Compound	Symmetry	Functional	Net moment [μB/formula unit]
Si7C	#215	r²SCAN+rVV10	0.00